Calculated properties

r2SCAN gives LiNbWO6 (R3) a high-frequency dielectric constant ε∞ of 5.13, a minimum optical vibrational frequency of 127 cm^-1, a maximum zone-center phonon frequency with LO-TO splitting of 985 cm^-1 and a Reststrahlen band width (Re ε < 0) within 770–1250 cm⁻¹ of 116 cm^-1.

r2SCAN gives lithium metaplumbate (Li2PbO3) (C2/c) a high-frequency dielectric constant ε∞ of 4.85, a minimum optical vibrational frequency of 80 cm^-1, a maximum zone-center phonon frequency with LO-TO splitting of 682 cm^-1 and a Li vibrational wavenumber (in phase with its own images) of 308 cm^-1.

r2SCAN predicts that YB3O6 (Ibam) has a high-frequency dielectric constant ε∞ of 3.07.

r2SCAN gives LiDyTi2O6 (Pmc21) a high-frequency dielectric constant ε∞ of 5.05, a frequency of the lowest Γ-point optical mode of 120 cm^-1, a maximum zone-center phonon frequency with LO-TO splitting of 865 cm^-1 and a mean polar phonon frequency of 252 cm^-1.